Sc2Rh5Te (scandium rhodium telluride) (Pbam, orthorhombic), H interstitial defect (H_{i}); DFT-r2SCAN; single-atom hydrogen binding energy in the host 0.09 eV; lattice volume expansion due to a single hydrogen interstitial 3.9 Å³; net spin moment change of the simulation cell after inserting one hydrogen atom 0.00 μB
Ni6IrIn (Fm-3m), interstitial H; DFT-r2SCAN; single-atom hydrogen binding energy in the host 0.04 eV; lattice volume expansion due to a single hydrogen interstitial 2.0 Å³; net magnetic moment reduction caused by one added H atom -0.22 μB